crystal & space group & case & functional & result \\
\hline
RbK2TeF & P4/mmm & - & r2SCAN+rVV10 & effective hole mass parallel to the ab plane 0.84 m_0; hole effective mass along [001] 5.5 m_0 \\
Cs$_{2}$Tl$_{3}$Cl$_{5}$ (010) & C2/m & film thickness 4.6 Å & hybrid DFT (HSE06) & calculated smallest valence-to-conduction band gap at the same k-point 4.828 eV \\